First-principles data

formula & space group & functional & remark & result \\
\hline
Cu2ZrO4 & P2 & r2SCAN meta-GGA & - & unit-cell volume 840.1 Å³; number of formula units Z 11; volume per atom 10.91 Å³ \\
Cu2AgSn2 & P-3m1, no. 164 & optB88-vdW & - & cell volume V (Z = 1) 102.6 Å³; volume per atom 20.52 Å³ \\
Ce3Cu3Sb4 & I-43d, no. 220 & r2SCAN+rVV10 & - & unit cell volume (Z = 4) 927.2 Å³ \\
CdSiF6 & R-3, no. 148 & AM05 & - & cell volume V (hexagonal axes, Z = 3) 319.8 Å³ \\
SnB2VO6 & R-3, no. 148 & SevenNet-l3i5 (machine-learned potential) & - & unit cell volume (hexagonal axes, 30 atoms) 332.5 Å³ \\
MnNiPd & Imm2 & DFT (PBE) & - & cell volume V 79.32 Å³; number of atoms in the cell 6 \\
La2NiScS5 & Cmc21, no. 36 & r2SCAN meta-GGA & - & volume of the unit cell (36 atoms) 753.5 Å³ \\
FrK3F4 & Cmmm, no. 65 & HISS+SOC & - & unit cell volume 348.0 Å³; number of formula units Z 2 \\
Sc2VRu3 & P63/mmc, no. 194 & r2SCAN meta-GGA & - & unit cell volume 192.0 Å³; number of atoms in the cell 12 \\
In3As2Sb & Cmc21, no. 36 & SevenNet-0+D3(BJ) (machine-learned potential) & - & unit cell volume (Z = 4) 731.7 Å³ \\
Pb3Hg2S5 & I4/mmm & DFT-LDA & - & conventional cell volume 454.0 Å³; number of formula units Z 2 \\
Ti3NbIr2 & P4/mmm, no. 123 & r2SCAN meta-GGA & - & unit-cell volume 93.48 Å³; number of formula units Z 1; volume per atom 15.58 Å³ \\
luzonite-type In0.75Ga0.25As & P-43m, no. 215 & DFT (PBEsol) & - & unit cell volume (8 atoms) 214.0 Å³; volume per atom 26.75 Å³ \\
BaSrSn2Te4 & P2/m & r2SCAN meta-GGA & - & unit cell volume 295.5 Å³; number of formula units Z 1 \\
VMoSb4 & Cm & HSE06 hybrid DFT & - & unit-cell volume (12 atoms) 247.3 Å³ \\
BaHfSb2 & C2/m, no. 12 & HSE06 hybrid DFT & - & volume of the unit cell (8 atoms) 257.0 Å³ \\
La3O3(BO3) & Pmn21, no. 31 & r2SCAN meta-GGA & - & conventional cell volume 363.8 Å³; number of formula units Z 2; volume per atom 18.19 Å³ \\
Ti7Fe5Co & Cm, no. 8 & r2SCAN meta-GGA & doubtful & cell volume (Z = 2) 366.0 Å³ \\
Ba2Ca2As2O & I4/mmm, no. 139 & DFT (PBEsol) & - & unit cell volume (Z = 2) 365.1 Å³; volume per atom 26.08 Å³ \\
LaPa3O4 & Pm-3m, no. 221 & r2SCAN meta-GGA & - & unit cell volume (8 atoms) 122.1 Å³; volume per atom 15.26 Å³ \\
Rb2PtI2Br4 & I4/mmm, no. 139 & r2SCAN+rVV10 & - & conventional cell volume (Z = 2) 606.1 Å³ \\
Mo2BP & P63/mmc & PET-OMAD-S (machine-learned potential) & - & unit cell volume (8 atoms) 101.4 Å³; volume per atom 12.67 Å³ \\
Ta10NiIr & P-1, no. 2 & HSE06 hybrid DFT & - & unit cell volume 204.8 Å³; number of atoms in the cell 12; volume per atom 17.06 Å³ \\
Al3B2P4Sb & R3m, no. 160 & r2SCAN meta-GGA & - & unit cell volume (hexagonal axes, Z = 3) 548.7 Å³ \\